{"compound": "Pr2Ru2O7", "space_group": "Fd-3m", "method": "r²SCAN", "heat capacity C_v at 50 K [J/(mol K)]": 34, "heat capacity C_v at 100 K [J/(mol K)]": 88, "heat capacity C_v at 200 K [J/(mol K)]": 174, "heat capacity C_v at 298 K [J/(mol K)]": 218, "heat capacity C_v at 600 K [J/(mol K)]": 257, "heat capacity C_v at 1000 K [J/(mol K)]": 268}
{"compound": "Cu8O7", "space_group": "Cm, #8", "method": "r²SCAN", "heat capacity C_v at 50 K [J/(mol K)]": 64, "heat capacity C_v at 100 K [J/(mol K)]": 146, "heat capacity C_v at 200 K [J/(mol K)]": 248, "heat capacity C_v at 298 K [J/(mol K)]": 300, "heat capacity C_v at 600 K [J/(mol K)]": 352, "heat capacity C_v at 1000 K [J/(mol K)]": 366}
{"compound": "Ba2MgSb2", "space_group": "Ibam", "method": "r²SCAN+rVV10", "heat capacity C_v at 50 K [J/(mol K)]": 67.0, "heat capacity C_v at 100 K [J/(mol K)]": 99.0, "heat capacity C_v at 200 K [J/(mol K)]": 116.5, "heat capacity C_v at 298 K [J/(mol K)]": 121.0, "heat capacity C_v at 600 K [J/(mol K)]": 123.5, "heat capacity C_v at 1000 K [J/(mol K)]": 124.5}
{"compound": "CuCo2O4", "space_group": "Imma", "method": "r²SCAN+U", "heat capacity C_v at 50 K [J/(mol K)]": 9.8, "heat capacity C_v at 100 K [J/(mol K)]": 38.5, "heat capacity C_v at 200 K [J/(mol K)]": 94.5, "heat capacity C_v at 298 K [J/(mol K)]": 127.4, "heat capacity C_v at 600 K [J/(mol K)]": 160.3, "heat capacity C_v at 1000 K [J/(mol K)]": 169.4}